Crystal, Space group, Case, Theory, Result, expt.
TaNb₂Mo₅, No. 139, -, GGA-PBEsol, lowest optical phonon at the zone centre (negative if imaginary) 131.2 cm⁻¹, -
scheelite-type lead tungstate, No. 88, initial structure: C2/c, r²SCAN, lowest optical phonon at the zone centre (negative if imaginary) 59.10 cm⁻¹; mean electronic relative permittivity 4.566; long-wavelength refractive index (mean over directions) 2.137; birefringence (extraordinary less ordinary index) -0.062, "electronic permittivity = 4.3 (single crystal, in the basal plane, 293 K, infrared reflectivity oscillator fit), refractive index = 2.2 (at emission maximum, 420-425 nm), size of the birefringence = 0.08 (stolzite, at 589 nm)"